compound  symmetry  theory  remark  result
triclinic GaSeS  P1  r2SCAN and r2SCAN+rVV10  signs depend on the cell's orientation  Pockels coefficient r52 1.61 pm/V; Pockels coefficient r33 -0.95 pm/V; Pockels coefficient r53 -0.77 pm/V; Pockels coefficient r61 -0.55 pm/V; Pockels coefficient r31 -0.20 pm/V; Pockels coefficient r41 0.12 pm/V
orthorhombic BaSrMgBi2  Cmc21  r2SCAN and r2SCAN+rVV10  signs depend on the cell's orientation  Pockels coefficient r23 -2.08 pm/V; Pockels coefficient r33 2.05 pm/V; Pockels coefficient r42 -1.34 pm/V; Pockels coefficient r13 -1.14 pm/V; Pockels coefficient r51 -0.06 pm/V
beta-silver aluminum oxide  -  DFT (r2SCAN)  signs depend on the cell's orientation  Pockels coefficient r33 5.28 pm/V; Pockels coefficient r23 -2.16 pm/V; Pockels coefficient r42 -1.50 pm/V; Pockels coefficient r51 -0.92 pm/V; Pockels coefficient r13 -0.49 pm/V
monoclinic Cs2CdV2O6Cl2  Cm  DFT (r2SCAN)  signs depend on the cell's orientation  Pockels coefficient r23 0.97 pm/V; Pockels coefficient r53 0.52 pm/V; Pockels coefficient r11 0.38 pm/V; Pockels coefficient r31 0.28 pm/V
cubic Mg3CdTe4  P-43m  r2SCAN and r2SCAN+rVV10  signs depend on the cell's orientation  Pockels coefficient r41 -2.61 pm/V
monoclinic Ag2SiTe3  Cc  r2SCAN and r2SCAN+rVV10  signs depend on the cell's orientation  Pockels coefficient r11 -9.29 pm/V; Pockels coefficient r42 -8.48 pm/V; Pockels coefficient r62 8.43 pm/V; Pockels coefficient r23 -8.41 pm/V; Pockels coefficient r21 8.28 pm/V; Pockels coefficient r13 -6.13 pm/V
triclinic Sr4Sn4O11  P1  DFT (r2SCAN)  signs depend on the cell's orientation  Pockels coefficient r12 39.5 pm/V; Pockels coefficient r21 -38.6 pm/V; Pockels coefficient r22 32.1 pm/V; Pockels coefficient r11 -25.4 pm/V; Pockels coefficient r62 -18.2 pm/V; Pockels coefficient r61 13.4 pm/V
monoclinic BaGaAlO4  C2  DFT (r2SCAN)  signs depend on the cell's orientation  Pockels coefficient r32 -2.27 pm/V; Pockels coefficient r43 -1.93 pm/V; Pockels coefficient r61 1.18 pm/V; Pockels coefficient r22 -1.13 pm/V; Pockels coefficient r52 0.91 pm/V; Pockels coefficient r41 0.87 pm/V
hexagonal La3AuSnS7  P63  DFT (r2SCAN)  signs depend on the cell's orientation  Pockels coefficient r33 0.93 pm/V; Pockels coefficient r51 0.71 pm/V; Pockels coefficient r41 -0.21 pm/V; Pockels coefficient r13 -0.11 pm/V
trigonal BaPdTeO6  P312  DFT (r2SCAN)  signs depend on the cell's orientation  Pockels coefficient r22 -1.10 pm/V; Pockels coefficient r41 -0.41 pm/V
Ag2CdSiSe2S2  Fmm2  DFT (r2SCAN)  signs depend on the cell's orientation  Pockels coefficient r51 2.97 pm/V; Pockels coefficient r23 -2.64 pm/V; Pockels coefficient r42 -2.36 pm/V; Pockels coefficient r13 2.20 pm/V; Pockels coefficient r33 -0.12 pm/V
AgAl5Se8  P-42m  r2SCAN and r2SCAN+rVV10  signs depend on the cell's orientation  Pockels coefficient r63 1.49 pm/V; Pockels coefficient r41 1.33 pm/V